First-principles data

a learned potential, harmonic, at constant volume, without any electrons' part, on a structure that the potential relaxed and DFT didn't predicts that SrCaAlGeO$_{6}$ (No. 216) has a MLIP harmonic C$_{V}$(298 K) of 196 J/(mol K).

a learned potential, harmonic, at constant volume, on a structure that the potential relaxed and DFT didn't gives FeTaO$_{4}$ (No. 65) a MLIP harmonic C$_{V}$(298 K) of 112.8 J/(mol K).

PET-MAD, harmonic, at constant volume, on a structure that the potential relaxed and DFT didn't predicts that CaLaO$_{2}$ (No. 164) has a MLIP harmonic C$_{V}$(298 K) of 88.0 J/(mol K).

PET-OMat, harmonic, at constant volume, on a structure that the potential relaxed and DFT didn't predicts that CrNiSi$_{2}$ (No. 12) has a MLIP harmonic C$_{V}$(298 K) of 86.8 J/(mol K).

PET-OMat, harmonic, at constant volume, on a structure that the potential relaxed and DFT didn't predicts that Yb$_{2}$MoN$_{4}$ (No. 62) has a MLIP harmonic C$_{V}$(298 K) of 133.7 J/(mol K).

PET-MAD, harmonic, at constant volume, on a structure that the potential relaxed and DFT didn't predicts that Ga$_{3}$O$_{4}$ (No. 12) has a MLIP harmonic C$_{V}$(298 K) of 130.2 J/(mol K).

a learned potential, harmonic, at constant volume, without any electrons' part, on a structure that the potential relaxed and DFT didn't predicts that NiNb2O6 (Pbcn) has a MLIP harmonic C$_{V}$(298 K) of 166.5 J/(mol K).

a learned potential, harmonic, at constant volume, without any electrons' part, on a structure that the potential relaxed and DFT didn't predicts that TiTe$_{5}$ (No. 63) has a MLIP harmonic C$_{V}$(298 K) of 144.0 J/(mol K).

PET-MAD, harmonic, at constant volume, on a structure that the potential relaxed and DFT didn't gives Y2BiO5 (P-1) a MLIP harmonic C$_{V}$(298 K) of 163.2 J/(mol K).

PET-MAD, harmonic, at constant volume, on a structure that the potential relaxed and DFT didn't gives Au$_{3}$SbSe$_{4}$ (No. 2) a MLIP harmonic C$_{V}$(298 K) of 192.0 J/(mol K).

a learned potential, harmonic, at constant volume, on a structure that the potential relaxed and DFT didn't gives ZrI$_{2}$ (No. 194) a MLIP harmonic C$_{V}$(298 K) of 71.7 J/(mol K).

PET-OMat, harmonic, at constant volume, on a structure that the potential relaxed and DFT didn't predicts that InRhVO$_{6}$ (No. 59) has a MLIP harmonic C$_{V}$(298 K) of 167.4 J/(mol K).